r²SCAN+rVV10 run on BiAlS2 (space group P3m1) finished: real part of the dielectric function at 633 nm = 8.4, imaginary permittivity ε″ at 633 nm = 4.3
r²SCAN+rVV10 run on KPbPSe4 (space group P21/m) finished: potassium 3p occupation number per atom = 6.0, K 3p-band center vs. VBM (occupied states) = -13.43 eV, lead 6s occupation number per atom = 2.0, Pb 6s-band center vs. VBM (occupied states) = -6.83 eV, lead 6p occupation number per atom = 1.5, phosphorus 3p occupation number per atom = 2.9
r2SCAN run on beta-Ag2CO3 finished: C–O nearest-neighbor distance = 1.28 angstrom, Ag–O nearest-neighbor distance = 2.14 angstrom
r²SCAN with HSE06 band edges run on Cd2Si2AsP3 (space group C2), O on P's site, site 4c at 0.25 0.24 0.3, in the growth that favours it most finished: energy of formation for net charge +1 with the electron chemical potential at the VBM = 1.06 eV, energy of formation for net charge 0 with the electron chemical potential at the VBM = 2.65 eV, energy of formation for net charge -1 with the electron chemical potential at the VBM = 4.01 eV, energy of formation for net charge -2 with the electron chemical potential at the VBM = 6.22 eV, energy of formation for net charge -3 with the electron chemical potential at the VBM = 8.37 eV
r2SCAN run on Ba2Ag6Zn3 (space group P-62m) finished: imaginary part of the dielectric constant due to interband transitions at 0.5 eV = 76, imaginary part of the dielectric constant due to interband transitions at 0.75 eV = 38, imaginary part of the dielectric constant due to interband transitions at 1 eV = 29, imaginary part of the dielectric constant due to interband transitions at 1.25 eV = 26, imaginary part of the dielectric constant due to interband transitions at 1.5 eV = 22, imaginary part of the dielectric constant due to interband transitions at 2 eV = 17
r2SCAN run on Sc2CrGa3 (space group P63/mmc) finished: unscreened free-carrier plasma energy ħω_p = 2.18 eV, lowest of the three principal unscreened plasma energies = 1.98 eV, lowest plasmon energy ħω_pl = 14.89 eV, fraction of incident sunlight absorbed by an opaque specimen = 45 %, visible light transmittance of a 10 nm film = 24 %, hyperbolic bandwidth = 0.00 eV
r²SCAN+rVV10 run on C8H7CuO2S (space group Pc) finished: copper 3d occupation number per atom = 9.8, Cu 3d-band center vs. VBM (occupied states) = -2.55 eV, hydrogen 1s occupation number per atom = 0.6, H 1s-band center vs. VBM (occupied states) = -6.83 eV, carbon 2p occupation number per atom = 2.6, C 2p-band center vs. VBM (occupied states) = -6.26 eV
r²SCAN+U run on Na2AgNiO4 (space group P2/m) finished: on-site magnetic moment m_Ni = 1.09 Bohr magnetons
r2SCAN run on Rb3Ca2NpO6 (space group C2/m) finished: electron effective mass = 12.00 mₑ
r2SCAN run on Co0.64Si0.1B0.26 amorphous alloy (remark: a learned potential made the glass) finished: cv (harmonic, 100 K) = 0.217 J/g·K, cv (harmonic, 150 K) = 0.324 J/g·K, cv (harmonic, 200 K) = 0.395 J/g·K, cv (harmonic, 250 K) = 0.442 J/g·K, cv (harmonic, 300 K) = 0.474 J/g·K, cv (harmonic, 400 K) = 0.512 J/g·K
r2SCAN run on Fe2Pd4Pt (space group Immm) finished: magnitude of the spin contribution to the iron magnetic moment in the presence of SOC = 3.40 Bohr magnetons
r2SCAN run on Rb2CuAuH6 (space group I4/mmm) finished: rubidium 4p occupation number per atom = 6.0, Rb 4p-band center vs. VBM (occupied states) = -11.20 eV, copper 3d occupation number per atom = 9.8, Cu 3d-band center vs. VBM (occupied states) = -1.46 eV, gold 5d occupation number per atom = 9.5, Au 5d-band center vs. VBM (occupied states) = -5.05 eV
r2SCAN run on La2UO6 (space group Immm) finished: ΔEf = -3.67 eV atom⁻¹
r2SCAN run on Sc2Mn3Si (space group C2), (001) facet finished: E_vac − EF = 3.82 eV
r2SCAN run on a-Ge0.36As0.13Te0.51 (remark: a learned potential made the glass) finished: total dielectric constant (electronic + ionic) = 23.359
r2SCAN run on ScWFe4 (space group F-43m) finished: ΔEf = 0.07 eV atom⁻¹
HSE06 run on MnCu4S5 (space group I-4), (100) surface, 4.0 Å film (remark: doubtful) finished: E_vac − EF = 5.76 eV
PET-OMat-S (machine-learned potential) run on YSc2S3 (space group P-3m1), neutral hydrogen interstitial, vs. pure elements, 24 atoms/cell finished: E_f = 0.29 eV
r2SCAN run on CaMgPH (space group R-3m), +2% isotropic strain within the (0001) plane finished: electron effective mass = 0.49 mₑ
HSE06 run on Co2(TeO3)Cl2 (space group P21/m) finished: computed Eg = 4.12 eV
r²SCAN+U shifted to the HSE06 gap run on Li5MoO5 (space group C2/m) finished: n(0) = 2.05, electronic part of the relative permittivity (εel) = 4.19, index of refraction at 589 nm = 2.13, double refraction at long wavelengths = 0.149, optical anisotropy Δn (589 nm) = 0.214, direct-transition absorption onset at α = 1 × 10⁴ cm⁻¹ = 1.95 eV
r²SCAN+rVV10 run on YAlSe3 (space group Cm) finished: ΔEf = -1.56 eV atom⁻¹
r2SCAN run on Cu5SnGe (space group P4/mmm) finished: hyperbolic bandwidth = 0.00 eV, average interband dielectric loss factor ε″ over the 800–2500 nm band = 14
r2SCAN run on La2Zn2In (space group P4/mbm) finished: ΔEf = -0.48 eV atom⁻¹
r²SCAN+rVV10 run on Mg2ZnBi2 (space group Ibam), calculated at 300 K finished: median mean free path of heat-carrying phonons = 30 nm, median speed of heat-carrying phonons = 1.5 km s⁻¹, median τph (heat carriers) = 17 ps
r2SCAN run on Y2MgRh4Si3 (space group P-4m2) finished: reflectance trough wavelength = 520 nm, reflectance R(λ_dip) = 49 %
HSE06+D3 run on PbMn2I6 (space group C2/m), free-standing 2D crystal, 1-layer-thick film finished: largest local magnetic moment (spin contribution) = 4.556 Bohr magnetons
HSE06 run on CsDy(C2O4)(SO4)·H2O (space group P21/c) (remark: 4f levels left out) finished: computed min. direct gap = 5.26 eV
r2SCAN run on Ba2Hf3O8 (space group C2/m), (31-1) surface, ending in O over O and Hf finished: E_surf = 0.73 J/m^2
r²SCAN+rVV10 run on Sr3ZnAl (space group Cmcm) finished: electric field gradient Vzz at Zn = -0.30 ×10²¹ V/m², EFG asymmetry parameter η at the Zn site = 0.11, Zn quadrupolar coupling magnitude = 0.880 MHz, highest-frequency Zn NQR line = 0.263 MHz, electric field gradient Vzz at Al = 0.41 ×10²¹ V/m², EFG asymmetry parameter η at the Al site = 0.27
r²SCAN+rVV10 run on TiIrSe4 (space group C2/m) finished: ρ × λ (worst axis) = 72.1 ×10⁻¹⁶ Ω m²
TASK run on Li3ReO4 (space group Imm2) (remark: doubtful) finished: electron effective mass = 2.26 mₑ